When Ag₅Sn (space group R32, No. 155) is calculated with r2SCAN, the unit cell volume (hexagonal axes, 18 atoms) is 328.2 Å³. We ran WC on Ca₂Sn₂SeS₃ (space group I4/mmm, No. 139) and found that its conventional cell volume is 382.1 Å³ and its number of formula units Z is 2. We ran r2SCAN on Cu3Ag6Zn2Si2 (space group I-43m) and found that its unit-cell volume is 779.5 Å³ and its number of atoms in the cell is 52. When Cd2ZnTe3 (space group I-4m2) is calculated with PBE+D3(BJ), the unit cell volume (12 atoms) is 394.6 Å³. We ran r²SCAN+rVV10 on TiCu₂Si₂ (space group I4/mmm, No. 139) and found that its unit cell volume is 133.3 Å³ and its number of atoms in the cell is 10. When CB₄Cl₆O (space group R3m, No. 160) is calculated with rev-vdW-DF2, the conventional cell volume (hexagonal axes, 36 atoms) is 754.8 Å³. When CsKS3 (space group Pnma) is calculated with r²SCAN+rVV10, the unit-cell volume (20 atoms) is 609.2 Å³. We ran r2SCAN on LiAlS2 (space group I-42d) and found that its volume of the conventional unit cell (16 atoms) is 316.2 Å³ and its volume per atom is 19.76 Å³. When LaZn5 (space group P6/mmm) is calculated with PBEsol, the conventional cell volume (Z = 1) is 104.5 Å³. We ran r2SCAN on Hg₂Be₃Se₅ (space group R3m, No. 160) and found that its cell volume V (hexagonal axes, Z = 3) is 651.5 Å³. When SrSbSe₂F (space group P4/nmm, No. 129) is calculated with PBE+D3(BJ), the conventional cell volume (Z = 2) is 236.7 Å³. When RbPu₃O₉ (space group P-1, No. 2) is calculated with r²SCAN+U, the cell volume V is 231.7 Å³ and the number of atoms in the cell is 13. When Be₅Co (space group F-43m, No. 216) is calculated with HSE06, the volume of the unit cell is 189.3 Å³, the number of formula units Z is 4 and the volume per atom is 7.888 Å³. When HfZr₂TiS₈ (space group C222, No. 21) is calculated with PBEsol, the cell volume is 525.6 Å³ and the number of formula units Z is 2. When Sc₃IrO₆ (space group R-3, No. 148) is calculated with r2SCAN, the unit-cell volume (hexagonal axes, 60 atoms) is 710.4 Å³ and the volume per atom is 11.84 Å³. When Zr₂AlC MAX phase (space group P6₃/mmc, No. 194) is calculated with HSE06, the conventional cell volume (8 atoms) is 137.8 Å³.